{"compound": "Fe₃GaAl", "space_group": "R3̄m, rhombohedral", "system": "(101̄1) facet, d_slab = 4.2 Å", "method": "PBEsol+DMFT", "highest long-lived on-site d-electron moment in the paramagnetic (PM) phase [Bohr magnetons]": 1.810, "maximum instantaneous local moment of a d shell [Bohr magnetons]": 2.307}